SiC (Pmma, #51)
functional: PBE
cell volume V: 88.26 Å³
number of atoms in the cell: 8

LiSrAs (P63/mmc)
functional: SOGGA11
cell volume V (Z = 2): 145.6 Å³
volume per atom: 24.27 Å³

BaGeP2 (I-42d, #122)
functional: PBEsol
cell volume V: 401.3 Å³
number of atoms in the cell: 16

CaZnSi (P63/mmc)
functional: r²SCAN+rVV10
cell volume V: 124.7 Å³
number of atoms in the cell: 6

CuAgAl2S2Te2 (P1)
functional: r²SCAN
cell volume V: 191.4 Å³
number of formula units Z: 1

Mg4Hg2Te3S3 (P1, #1)
functional: PBEsol
cell volume V: 337.9 Å³
number of formula units Z: 1
volume per atom: 28.16 Å³

cesium potassium hafnium telluride (CsKHf2Te4) (Pm, #6)
functional: HSE06
cell volume V: 261.1 Å³
number of formula units Z: 1

Sr-Zn compound Sr2Zn3 (Cmcm, #63)
functional: r²SCAN
cell volume V (20 atoms): 553.8 Å³